Formula; Symmetry; Case; Method; Remark; Result
Na2LiAlH6; Fm-3m; -1% uniaxial strain along [110]; DFT (PBEsol); -; low-frequency dielectric constant 11.7
L12 scandium trialuminide; Pm-3m; -; DFT (r2SCAN); -; ρ(300 K) 6.3 μΩ cm
TiTaNbC3; I4mm; -; RPBE; doubtful: it includes the strain energy of another functional's geometry; formation energy per atom -0.73 eV per atom
rutile germanium oxide; -; at 3 GPa; DFT (PBEsol); -; change in cell volume -1.287 %
KMn2Se2; Fmmm; -; DFT (r2SCAN); -; "highest magnetic moment on any atom 3.77 μ_B; Js 0.00 T; absolute spin polarisation at the Fermi level 0.0 %; ferromagnetic stabilization energy relative to the lowest competing magnetic order -149.3 meV per magnetic atom"
beryllium-doped c-BN grown at 1100 °C (anion share 0) with a doping level of 10^18.5 cm⁻³; -; -; VASP (PBEsol); -; "log₁₀(p/cm⁻³) 17.81; log10 of the compensating charge density in cm⁻³ 15.86; supersaturation of the dopant 0.803 eV"
ZrNbP; Pnma; -; DFT (r2SCAN); -; compression modulus 180 GPa
sodium hexafluoroferrate(III); Fm-3m; -; r²SCAN+U; -; formation energy per atom -2.81 eV per atom